Calculated properties

| Formula | Symmetry | Functional | Remark | Result |
|---|---|---|---|---|
| ZnAuPtMg | I-4m2, No. 119 | DFT (r2SCAN) | metallic, and in good metals electrons carry most of the heat | bulk over shear modulus 4.26; longitudinal sound speed 3.70 km/s; transverse sound speed 1.56 km/s; mean sound speed 1.77 km/s; Debye temperature 211 K; minimum lattice thermal conductivity 0.61 W/(m K) |
| HgF | I4/mmm, No. 139 | DFT (r2SCAN) | - | computed band gap 1.9 eV |
| ScIrAl | Pnma | DFT (r2SCAN) | - | reflectance (450 nm) 53 %; reflectance (550 nm) 49 %; reflectance (633 nm) 50 %; reflectance (650 nm) 51 % |
| YBaS2F | P4/mmm, No. 123 | r2SCAN+rVV10 | - | electrons per atom (filled shells, Ba 5p) 6.0; band centre from the valence band top (filled shells, Ba 5p) -12.59 eV; electrons per atom (filled shells, Y 4d) 1.6; band centre from the valence band top (filled shells, Y 4d) -3.65 eV; electrons per atom (filled shells, S 3p) 5.1; band centre from the valence band top (filled shells, S 3p) -1.53 eV |